Simulation summary

| formula | space group | system | method | remark | result |
|---|---|---|---|---|---|
| Sr$_3$Ca$_3$As$_4$Sb$_2$ | No. 189 | - | r2SCAN | - | formation energy -1.23 eV/atom |
| stannite Ag$_2$ZnSiSe$_4$ | No. 121 | - | PBEsol | - | volume 23.5 Å³/atom |
| orthorhombic antimony(III) selenide | No. 62 | B$_\text{Sb}$, 4c site (0.03, 0.25, 0.17), most favorable growth conditions for this defect | r2SCAN+rVV10 with HSE06 band edges | further charges may be stable | formation energy with Fermi level at valence band top (charge 0) 0.90 eV; formation energy with Fermi level at valence band top (charge -1) 2.48 eV; formation energy with Fermi level at valence band top (charge -2) 3.27 eV |
| TiNbC | No. 166 | - | r2SCAN | - | interband ε2 (0.5 eV) 68; interband ε2 (0.75 eV) 39; interband ε2 (1 eV) 27; interband ε2 (1.25 eV) 24; interband ε2 (1.5 eV) 27; interband ε2 (2 eV) 17 |
| scandium orthotantalate | No. 14 | hole-type charge carriers | HSE06 with spin–orbit coupling | - | Seebeck coefficient at 900 K (doping 1e+18 per cm³) 744 μV/K; Seebeck coefficient at 900 K (doping 1e+19 per cm³) 546 μV/K; Seebeck coefficient at 900 K (doping 1e+20 per cm³) 350 μV/K; Seebeck coefficient at 900 K (doping 1e+21 per cm³) 169 μV/K |
| C$_7$H$_{14}$Cl$_2$O$_3$ | No. 31 | - | r2SCAN+rVV10 | - | field gradient Vzz (Cl) 35.8 ×10²¹ V/m²; field gradient's asymmetry (Cl) 0.08; quadrupole coupling size (Cl) 70.7 MHz; highest NQR line (Cl) 35.4 MHz |
| RaAg$_2$SnS$_4$ | No. 23 | - | r2SCAN+rVV10 | - | field gradient Vzz (S) 11.3 ×10²¹ V/m²; field gradient's asymmetry (S) 0.83; quadrupole coupling size (S) 19.0 MHz; highest NQR line (S) 10.5 MHz |
| Ba2P | P-3m1 | - | r2SCAN+rVV10 | - | exfoliation energy 37.6 meV/Å²; exfoliation energy 232 meV/atom; exfoliation energy from a better stacking 38.1 meV/Å²; layer states at Fermi level 1.66 per eV per atom; layer work function 2.98 eV |
| RbBe$_2$MoF$_8$ | No. 148 | - | r2SCAN+U shifted to the HSE06 gap | - | onset of direct absorption at 1 per μm 7.21 eV; computed onset above band gap 2.58 eV; onset of direct absorption at 10 per μm 7.38 eV; direct absorption at 589 nm 0.00 per μm; efficiency of an ideal solar cell 0.5 μm thick by direct absorption 0.0 % |
| 1T-ZrS2 | P-3m1 | O on S's site, in the growth that favours it most | r2SCAN+rVV10 with HSE06 band edges | - | formation energy with Fermi level in mid gap 0.71 eV |
| EuCdB$_5$O$_{10}$ | No. 14 | T = 600 K | r2SCAN | - | frequency below which heat is carried in 100 nm grains (50%) 60 cm-1; frequency below which heat is carried in 100 nm grains (90%) 608 cm-1 |
| BaMgAs2 | P-6m2 | - | SevenNet-0 (machine-learned potential) | - | lowest optical phonon at the zone centre (negative if imaginary) 61.79 cm⁻¹ |